DFT results

Within r²SCAN, Sr10Si10O in Immm is found to have a highest phonon energy of 57 meV.
Within r²SCAN, Zr$_{5}$Al$_{2}$C$_{3}$ in R-3m, no. 166 is found to have a highest phonon energy of 78 meV.
SrAuSi$_{3}$ in I4mm, no. 107 was studied in r²SCAN, where its highest phonon energy equals 45 meV.
cubic Laves phase HfW$_{2}$ was studied in r²SCAN, where its highest phonon energy equals 33 meV.
SmPdIn in P-62m, no. 189 was studied in r²SCAN, where its highest phonon energy equals 22 meV.
Conduction-band electrons in tetragonal ZrO$_{2}$ was studied in PBEsol on HSE06 bands, where its highest phonon energy equals 95 meV.